Within r2SCAN meta-GGA, BiSnF5 (space group Cm) is found to have a distance to the convex hull of 67 meV atom⁻¹, a cohesive energy of 3.88 eV/atom, a ρ of 6.45 g/cc and a spin-orbit-corrected formation energy per atom of -2.367 eV/atom.
Within r²SCAN+rVV10 with HSE06 band edges, the cubic BaTe(100)/orthorhombic Ba2ZnSb2(010) heterojunction is found to have a barrier height for holes going from the film to the substrate of -1.27 eV and a barrier height for electrons going from the substrate to the film of 0.157 eV.